Au6SeS2 (P4_2/nnm) by r²SCAN+D4 => volume of the unit cell 457.6 Å³, number of formula units Z 2
Hf4CN2 (Cmme) by r²SCAN => volume of the unit cell 377.1 Å³, number of atoms in the cell 28
InAs by rVV10 => volume of the unit cell (8 atoms) 240.3 Å³
Co11Pb3Si2 (P4/mmm) by r²SCAN (remark: doubtful) => volume of the unit cell (16 atoms) 209.2 Å³
ScTiCuAl4Si (Pmm2) by PBEsol => volume of the unit cell 120.7 Å³, number of atoms in the cell 8
Na3LiMn2O6 (C2/m) by r²SCAN+U => volume of the unit cell 236.9 Å³, number of atoms in the cell 24
BAs (P-6m2) by r²SCAN+rVV10 => volume of the unit cell 74.27 Å³, number of atoms in the cell 4
ZrTi3Ta4Ge4 (Amm2) by PBEsol => volume of the unit cell 410.6 Å³, number of formula units Z 2